r²SCAN+rVV10 run on monoclinic CdNa4O3 (21-1) surface (P2_1/c) finished: surface ionization potential = 3.27 eV
HSE06 run on La3SbBiAs (C2/c) finished: cell volume per atom = 33.6 Å3/atom
r2SCAN run on orthorhombic PtCaSi2 (Cmcm) finished: bulk modulus B0 = 107 GPa
r2SCAN run on Heusler InAg2Tb finished: modulus of rigidity = 27.9 GPa, modulus of elasticity = 75.6 GPa, Poisson's ratio ν = 0.35, density ρ = 9.68 g/cc, bulk modulus of elasticity = 86.6 GPa, Ranganathan–Ostoja-Starzewski anisotropy index = 2.1
r²SCAN+rVV10 run on rhombohedral ScSbTe3 (R3m) finished: cell volume per atom = 31.3 Å3/atom
PBEsol run on tetragonal Pt2Co (I4/mmm), under biaxial strain of -1% in the (001) plane finished: unit cell dimension a = 2.665 Å, unit-cell edge length c = 11.41 Å, density ρ = 18.41 g/cc, mean nearest-neighbour (NN) spacing = 2.601 Å, shortest bond length from Co to its first coordination sphere = 2.601 Å, distance from cobalt to the furthest atom in its first coordination sphere = 2.665 Å
r²SCAN with HSE06 band edges run on Pt3In/InAlAs2(001) contact (remark: this method failed its lab check) finished: Schottky barrier to the conduction band = 0.69 eV, Schottky barrier to the valence band = 0.67 eV
r2SCAN run on orthorhombic IrSc3Si3 (Pnma) finished: magnetization M = 0.00 Bohr magnetons per atom
r²SCAN+U+rVV10 run on trigonal VInCsCl6 (P312) finished: hole effective mass in the ab plane = 40 m₀
r²SCAN+rVV10 run on SnTe7Se2 glass (remark: a learned potential made the glass) finished: density ρ = 5.610 g/cc, modulus of elasticity = 19.281 GPa, mean number of nearest neighbours = 2.503, average nearest-neighbor bond length = 2.792 Å, ΔEf = 0.025 eV per atom
PBEsol run on tetragonal AgInAu8La2 (P-4m2), 1/1 SL finished: bulk modulus B0 = 121 GPa
r2SCAN run on tetragonal Rh4LuB4 (I4_1/acd) finished: imaginary part of the dielectric constant due to interband transitions at 0.5 eV = 86, imaginary part of the dielectric constant due to interband transitions at 0.75 eV = 47, imaginary part of the dielectric constant due to interband transitions at 1 eV = 25, imaginary part of the dielectric constant due to interband transitions at 1.25 eV = 22, imaginary part of the dielectric constant due to interband transitions at 1.5 eV = 26, imaginary part of the dielectric constant due to interband transitions at 2 eV = 21
r2SCAN run on Si, migration of the zinc interstitial, neutral charge state finished: 3D migration barrier = 0.89 eV
r2SCAN run on tetragonal Pt2RhTi (P4/mmm) finished: avg. Bader charge (Ti) = 1.65 e, avg. Bader charge (Rh) = -0.28 e, avg. Bader charge (Pt) = -0.69 e
r²SCAN+rVV10 run on orthorhombic CrAsSe3 (Pnma), temperature: 600 K finished: median group velocity vg of the heat carriers in the direction of maximum thermal conductivity = 1.5 km s⁻¹, median lifetime of heat-carrying phonons along the direction of highest thermal conductivity = 3.5 ps
r²SCAN shifted to the HSE06 gap run on hexagonal ZnKP (P6_3/mmc) finished: calculated absorption threshold measured from the band-gap energy = 0.05 eV, absorption threshold for vertical transitions at α = 10 μm⁻¹ = 2.78 eV, direct absorption coefficient at 589 nm = 2.7 per μm, ideal solar cell efficiency for a 0.5 μm thick absorber with direct absorption only = 26.3 %